La3SbS6 (Cmc21), Zr on La's site, site 8b at 0.19 0.4 0.08 by r2SCAN+rVV10 with HSE06 band edges -> unpaired electrons (charge +1) 0.00, unpaired electrons (charge 0) 1, unpaired electrons (charge -1) 0.00
LiGeBO4 (I-4), Al substitutional on Ge (Al_Ge) by r2SCAN with HSE06 band edges (remark: further charges may be stable) -> unpaired electrons (charge 0) 1, unpaired electrons (charge -1) 0.00
HfO2 (Pca21), interstitial Ag by r2SCAN with HSE06 band edges (remark: further charges may be stable) -> unpaired electrons (charge +3) 0.00, unpaired electrons (charge +2) 1, unpaired electrons (charge +1) 0.00, unpaired electrons (charge -1) 0.00
ScVTe2O8 (P2_1/c), Zr substitutional on Sc (Zr_Sc) by r2SCAN+rVV10 with HSE06 band edges (remark: further charges may be stable) -> unpaired electrons (charge +1) 0.00, unpaired electrons (charge 0) 1
KSrCoH6 (F-43m), H vacancy (V_H) by r2SCAN with HSE06 band edges -> unpaired electrons (charge +1) 0.00, unpaired electrons (charge 0) 1
Zn2GeSiP4 (I-4), O substitutional on P (O_P) by r2SCAN with HSE06 band edges -> unpaired electrons (charge +1) 0.00, unpaired electrons (charge 0) 1, unpaired electrons (charge -1) 0.00
Ba6SrZr(BO3)6 (R-3), B vacancy (V_B) by r2SCAN with HSE06 band edges (remark: further charges may be stable) -> unpaired electrons (charge +2) 1, unpaired electrons (charge +1) 0.00, unpaired electrons (charge 0) 1, unpaired electrons (charge -1) 0.00, unpaired electrons (charge -3) 0.00
rutile TiO2 (P42/mnm), Ta on Ti's site by r2SCAN with HSE06 band edges (remark: further charges may be stable) -> unpaired electrons (charge +1) 0.00, unpaired electrons (charge 0) 1
rock-salt BaTe (Fm-3m), interstitial Ba by r2SCAN+rVV10 with HSE06 band edges (remark: further charges may be stable) -> unpaired electrons (charge +2) 0.00, unpaired electrons (charge +1) 1
MgAu2F8 (P2_1/c), F self-interstitial (F_i) by r2SCAN with HSE06 band edges -> unpaired electrons (charge +1) 0.00, unpaired electrons (charge 0) 1, unpaired electrons (charge -1) 0.00
Nb2O5 (P1), O vacancy (V_O), 1a position with (x, y, z) = (0.86, 0.31, 0.41) by r2SCAN with HSE06 band edges (remark: further charges may be stable) -> unpaired electrons (charge +2) 0.00, unpaired electrons (charge +1) 1
GeSe2 (Fdd2), F on Se's site, site 16b at 0.06 0.13 0.67 by r2SCAN+rVV10 with HSE06 band edges -> unpaired electrons (charge +1) 0.00, unpaired electrons (charge 0) 1, unpaired electrons (charge -1) 0.00
Mg2ZnS3 (Cc), Zn-on-S antisite defect (Zn_S), 4a position with (x, y, z) = (0.38, 0.08, 0.13) by r2SCAN with HSE06 band edges (remark: further charges may be stable) -> unpaired electrons (charge +4) 0.00, unpaired electrons (charge +2) 0.00, unpaired electrons (charge +1) 1, unpaired electrons (charge 0) 0.00, unpaired electrons (charge -1) 1
CuInGeSe4 (I-4), Se vacancy (V_Se) by r2SCAN+rVV10 with HSE06 band edges -> unpaired electrons (charge +2) 0.00, unpaired electrons (charge 0) 0.00, unpaired electrons (charge -1) 1, unpaired electrons (charge -2) 0.00
MgBe2S3 (Cc), Al substitutional on Mg (Al_Mg) by r2SCAN with HSE06 band edges (remark: further charges may be stable) -> unpaired electrons (charge +1) 0.00, unpaired electrons (charge 0) 1
Ba2AsSe3Br (Pnma), F substitutional on Se (F_Se), Wyckoff position 8d at (0.21, 0.0, 0.42) by r2SCAN+rVV10 with HSE06 band edges -> unpaired electrons (charge +1) 0.00, unpaired electrons (charge 0) 1, unpaired electrons (charge -1) 0.00
Mg4TiN4 (P-1), Cr substitutional on Mg (Cr_Mg), lattice site 2i, frac. coords [0.25, 0.74, 0.5] by r2SCAN with HSE06 band edges -> unpaired electrons (charge +3) 1, unpaired electrons (charge +2) 2, unpaired electrons (charge +1) 3, unpaired electrons (charge 0) 4
PtTeSe4 (C2/m), Te vacancy (V_Te) by r2SCAN+rVV10 with HSE06 band edges (remark: further charges may be stable) -> unpaired electrons (charge 0) 0.00, unpaired electrons (charge -1) 1, unpaired electrons (charge -2) 0.00
In7AlAs8 (F-43m), As on In's site, site 4a at 0 0 0 by r2SCAN+rVV10 with HSE06 band edges (remark: further charges may be stable) -> unpaired electrons (charge +2) 0.00, unpaired electrons (charge +1) 1, unpaired electrons (charge 0) 0.00
Ba2SeS (R-3m), Se on S's site by r2SCAN+rVV10 with HSE06 band edges -> unpaired electrons (charge +1) 1, unpaired electrons (charge 0) 0.00
monoclinic SiAs (C2/m), Ge substitutional on As (Ge_As), lattice site 4i, frac. coords [0.33, 0, 0.33] by r2SCAN+rVV10 with HSE06 band edges -> unpaired electrons (charge 0) 1, unpaired electrons (charge -1) 0.00
Sn(SeO3)2 (P2_1/c), Cl substitutional on O (Cl_O), Wyckoff 4e, x = 0.08, y = 0.06, z = 0.74 by r2SCAN with HSE06 band edges -> unpaired electrons (charge +1) 0.00, unpaired electrons (charge 0) 1, unpaired electrons (charge -1) 0.00
Ag2SeO3 (P2_1/c), Ag vacancy (V_Ag), Wyckoff 4e, x = 0.22, y = 0.75, z = 0.1 by r2SCAN with HSE06 band edges (remark: further charges may be stable) -> unpaired electrons (charge 0) 1, unpaired electrons (charge -1) 0.00
Sr5V3O12F (P6_3/m), O vacancy (Vac_O), 6h position, fractional coordinates 0.53, 0.13, 0.25 by r2SCAN with HSE06 band edges (remark: further charges may be stable) -> unpaired electrons (charge +2) 0.00, unpaired electrons (charge +1) 1, unpaired electrons (charge 0) 0.00
Ag2MgSnS4 (P-42m), Mg-on-Ag antisite defect (Mg_Ag) by r2SCAN with HSE06 band edges (remark: further charges may be stable) -> unpaired electrons (charge +1) 0.00, unpaired electrons (charge 0) 1
cerussite (PbCO3) (Pnma), O self-interstitial (O_i) by r2SCAN with HSE06 band edges -> unpaired electrons (charge +2) 0.00, unpaired electrons (charge +1) 1, unpaired electrons (charge 0) 0.00, unpaired electrons (charge -2) 0.00
BaGeF6 (R-3m), O on F's site by r2SCAN with HSE06 band edges -> unpaired electrons (charge +2) 1, unpaired electrons (charge +1) 0.00, unpaired electrons (charge 0) 1, unpaired electrons (charge -1) 0.00
ZrS2 (R-3m), Co on Zr's site by r2SCAN+rVV10 with HSE06 band edges -> unpaired electrons (charge +1) 0.00, unpaired electrons (charge 0) 1, unpaired electrons (charge -1) 0.00
Ca6Sb2AsP (P2_1/c), P vacancy (V_P) by r2SCAN+rVV10 with HSE06 band edges (remark: further charges may be stable) -> unpaired electrons (charge +3) 0.00, unpaired electrons (charge +2) 1, unpaired electrons (charge +1) 0.00
Ba4Ti3O10 (Fmm2), Al on Ti's site, site 8c at 0 0.14 0.49 by r2SCAN with HSE06 band edges -> unpaired electrons (charge +1) 0.00, unpaired electrons (charge 0) 1, unpaired electrons (charge -1) 0.00
Ba7Zr(BO3)6 (R-3), interstitial O by r2SCAN with HSE06 band edges (remark: further charges may be stable) -> unpaired electrons (charge +1) 1, unpaired electrons (charge 0) 0.00, unpaired electrons (charge -2) 0.00
Mg2Cd3TeS4 (I-4m2), Cd vacancy (V_Cd), Wyckoff 4e, x = 0, y = 0, z = 0.19 by r2SCAN+rVV10 with HSE06 band edges (remark: further charges may be stable) -> unpaired electrons (charge -1) 1, unpaired electrons (charge -2) 0.00